Hf3Zn2Al4 in C2/m
functional: r2SCAN
Hf 5d partial density of states at the Fermi level per eV per Hf atom: 0.55
Zn 3d partial density of states at the Fermi level per eV per Zn atom: 0.013
Al 3p partial density of states at the Fermi level per eV per Al atom: 0.099

BaRhSn4 in Cmcm
functional: r2SCAN
unscreened free-carrier plasma energy ħω_p: 4.25 eV
lowest of the three principal unscreened plasma energies: 3.84 eV
lowest volume plasmon energy Ep: 12.93 eV
plasmonic FOM (−Re ε/Im ε) at 633 nm: 0.42
solar energy absorption of an opaque layer: 34 %
visible light transmittance of a 10 nm film: 24 %

MoMnCo4 in F-43m, cubic
functional: r²SCAN + spin-orbit coupling
m_orb(Mo) for M ∥ a: -0.009 Bohr magnetons
m_orb(Mn) for M ∥ a: 0.024 Bohr magnetons
m_orb(Co) for M ∥ a: 0.074 Bohr magnetons

RbFeSiO4 in P63
functional: r²SCAN+U
calculated band gap: 3.45 eV

Ba2MgPuS5 in Cmc21, orthorhombic
functional: r²SCAN+rVV10
density-of-states mass of conduction electrons: 7.2 m_0
effective density of states in the conduction band at 300 K: 4.8e+20 cm^-3
separation between the lowest conduction band and the next one of the same spin: 0.00 eV
energy distance to the bottom of the conduction band of opposite spin: 1.33 eV
hole effective mass mh*: 2.4 m_0
hole DOS mass mdh: 1.8 m_0

CuAlTe2 in I-42d, tetragonal
functional: r²SCAN+rVV10 with independent particles and HSE06's gap, at 589 nm
birefringence Δn at 589 nm for a photon energy below the direct gap: 0.002
refractive index at 589 nm (for photon energies below the direct gap): 3.18

CaTeO4 in Pbcn, orthorhombic, calculated at 600 K
functional: r2SCAN
wavenumber below which vibrational modes carry 50% of the heat current: 56 cm⁻¹
wavenumber below which vibrational modes carry 90% of the heat current: 197 cm⁻¹

Sr4MoO6 in C2/c
functional: r²SCAN+U
E_hull: 27 meV/atom
density: 5.39 g/cm³

Hf2V2C3 in I4/mmm, tetragonal
functional: PBEsol+DMFT
highest long-lived on-site d-electron moment in the paramagnetic (PM) phase: 0.435 Bohr magnetons
maximum equal-time d-shell moment: 1.850 Bohr magnetons
quasi-particle mass in units of the bare band mass: 1.365

C8H22CeCl3O3 in P-1, triclinic
functional: r²SCAN+rVV10
C44: 2.5 GPa
C55: 4.6 GPa
C66: 7.2 GPa
C14: 0.2 GPa
C15: -1.5 GPa
C16: -1.4 GPa

MgTe in R3m
functional: r²SCAN+rVV10
B/G ratio: 3.01
longitudinal sound velocity vL: 3.84 km/s
shear wave velocity: 1.84 km/s
mean sound velocity vm: 2.07 km/s
Debye temperature: 191 K
theoretical minimum κL: 0.40 W/m·K

NaCl·H2O in Pmma
functional: HSE06
calculated Eg (1L): 4.74 eV